Computed values

| formula | space group | case | method | resistivity from phonons at 300 K (in the basal plane) [μΩ cm] | resistivity from phonons at 300 K (along c) [μΩ cm] | electron-phonon coupling constant λ | electrons' mean free path at 300 K [nm] |
|---|---|---|---|---|---|---|---|
| W2TaB2 | P4/mbm | - | r2SCAN | 26.11 | 43.34 | 0.769 | 3.951 |
| Mg2Y2Au2AgZn | P-4m2 | on the lattice of Mg2Sc2Au2AgZn | r2SCAN | 23.05 | 23.57 | 0.539 | 5.538 |